Computed values

Crystal	Space group	Method	Remark	Result
ZnMn₂As₂	P-3m1	vdW-DF2	it relaxed far from the starting structure	unit cell volume (5 atoms) 138.6 Å³
FePaH₆	R-3m	DFT (r2SCAN)	-	unit cell volume (hexagonal axes, 24 atoms) 175.7 Å³
ordered PtNiGe₀.₅Si₁.₅	Pm	PET-OMat-S (machine-learned potential)	-	unit cell volume (8 atoms) 112.9 Å³
GaCoMn	I4mm	DFT (r2SCAN)	-	unit cell volume 76.80 Å³; number of atoms in the cell 6
InO	Immm	hybrid DFT (HSE06)	-	unit cell volume (8 atoms) 145.6 Å³; volume per atom 18.20 Å³
Sr4CuPd3	Pm	PET-MAD-S 1.6 (machine-learned potential)	-	unit cell volume (8 atoms) 264.4 Å³
Na2Ga2GeS6	Fdd2	r2SCAN0	-	unit cell volume (Z = 8) 2073 Å³; volume per atom 23.56 Å³
cubic double perovskite WMgBa₂O₆	-	RPBE	-	unit cell volume 563.6 Å³; number of formula units Z 4